First-principles data

Ti2W7 [P-3m1, #164], point defect Ta_W (next to 4 Ti and 10 W), on 1 of 28 sublattice sites; PBEsol; ΔE_sub: 0.16 eV
AgO2Rb [Pmmm, #47], point defect N_O, on 1 of 16 sublattice sites; r2SCAN+D4; ΔE_sub: 3.61 eV
orthorhombic CuGeO3, point defect Pb_Ge, on 1 of 8 sublattice sites; MACE-MPA-0+D3(BJ) (machine-learned potential) (remark: not the ground state); ΔE_sub: 3.00 eV
As4Te3 [R-3m, #166], point defect P_As (3-fold site), on 1 of 16 sublattice sites; r2SCAN (remark: doubtful: it includes the strain energy of another functional's geometry); ΔE_sub: 0.35 eV
CaAuBi [Cmc21], Pb substituting for Au, 1 in 8; rev-vdW-DF2 (remark: doubtful: it includes the strain energy of another functional's geometry); ΔE_sub: 1.99 eV
Ti5Al2C2N [R-3m], Hf substituting for Ti (next to 3 C), 1 in 20; r2SCAN+SOC; ΔE_sub: 0.34 eV
NiSnZr4 [P4/mcc, #124], point defect Pb_Sn, on 1 of 4 sublattice sites; HSE06; ΔE_sub: 0.84 eV
L12 AlNi3, point defect Zn_Ni, on 1 of 24 sublattice sites; MACE-MPA-0 (machine-learned potential); ΔE_sub: -0.09 eV
Ag2S6SbV3 [P31m, #157], point defect P_S (3-fold site), on 1 of 18 sublattice sites; HSE06; ΔE_sub: 1.22 eV
post-perovskite GeMgO3 [Cmcm, #63], point defect Si_O (4-fold site), on 1 of 30 sublattice sites; LDA (remark: doubtful: it includes the strain energy of another functional's geometry); ΔE_sub: 8.81 eV
Pd8SeZn2 [P4/mmm, #123], point defect Br_Se, on 1 of 4 sublattice sites; LDA (remark: doubtful: it includes the strain energy of another functional's geometry); ΔE_sub: 1.27 eV
C4SiTi2W [Pm, #6], point defect Ge_C (next to 1 Si, 2 Ti and 1 W), on 1 of 16 sublattice sites; PET-OMat-S (machine-learned potential); ΔE_sub: 1.93 eV
MoS5Te3W3 [Pm, #6], point defect As_S (site 4 of 5), on 1 of 10 sublattice sites; HSE06+D3(BJ) (remark: doubtful: it includes the strain energy of another functional's geometry); ΔE_sub: 2.05 eV